First-principles data

1. Sc2InN3 (#12): SevenNet-0 (machine-learned potential) unit cell volume (24 atoms) 286.4 Å³
2. Fe6In5Pb (#71): DFT-r2SCAN cell volume V 451.2 Å³, number of formula units Z 2
3. ZrTi2W3N6 (P3m1): PET-OMAD-S (machine-learned potential) unit cell volume (Z = 1) 121.4 Å³
4. NaRhGeO4 (P21/m): DFT-r2SCAN cell volume 338.8 Å³, number of formula units Z 4, volume per atom 12.10 Å³
5. Na3VTe4 (#215): DFT-PBE unit cell volume 437.2 Å³, number of formula units Z 1, volume per atom 54.65 Å³
6. BaSrCdB2O6 (#8): MACE-MPA-0 (machine-learned potential) volume of the unit cell (22 atoms) 300.2 Å³
7. K2CePa2Se6 (#12): r2SCAN+rVV10 conventional cell volume 721.8 Å³, number of atoms in the cell 22, volume per atom 32.81 Å³
8. Cu2NiSe3 (#187): SevenNet-0 (machine-learned potential) cell volume (Z = 2) 239.6 Å³, volume per atom 19.97 Å³
9. MgZnSe2 (#31): DFT (LDA) unit-cell volume 192.5 Å³, number of formula units Z 2
10. Mo2PtCu (#99): DFT-PBEsol volume of the unit cell 57.67 Å³, number of atoms in the cell 4
11. Ba2Cu(AsO4)2 (#12): DFT-r2SCAN unit-cell volume (26 atoms) 449.0 Å³
12. WTiSiGe3 (C2): PET-MAD-S 1.6 (machine-learned potential) unit-cell volume 178.3 Å³, number of formula units Z 2, volume per atom 14.86 Å³
13. Pd2Bi (#36): DFT-r2SCAN conventional cell volume 456.7 Å³, number of formula units Z 8
14. Sc3Bi2S (Immm): DFT-HSE06 cell volume 284.4 Å³, number of formula units Z 2
15. Lu3AlO6 (#11): r2SCAN+rVV10 unit cell volume 246.0 Å³, number of atoms in the cell 20
16. gudmundite (FeSbS): r2SCANh unit cell volume (12 atoms) 195.2 Å³
17. SiGe (Pmma): PET-OMAD-S (machine-learned potential) volume of the unit cell (4 atoms) 84.94 Å³
18. AuCuIn (#216): DFT-PBE unit-cell volume 252.3 Å³, number of atoms in the cell 12, volume per atom 21.02 Å³
19. Ti2HgCl4 (#12): DFT (LDA) unit-cell volume (Z = 2) 313.0 Å³
20. Ir3TeSe5 (#8): DFT-r2SCAN cell volume 368.2 Å³, number of atoms in the cell 18
21. Co3Ni2 (#166): DFT-PBEsol cell volume (hexagonal axes, 15 atoms) 155.9 Å³
22. Sr6CN2S (#123): SevenNet-0 (machine-learned potential) cell volume 257.0 Å³, number of atoms in the cell 10
23. Sn4Se3S (#8): r2SCAN+rVV10 cell volume 421.9 Å³, number of formula units Z 2
24. La2CdS4 (#227): revTPSS unit cell volume (Z = 8) 1621 Å³, volume per atom 28.94 Å³